Calculated properties

With r2SCAN+rVV10, we obtain for orthorhombic Cs5SbO (space group #71) a volume of 41.6 Å^3/atom.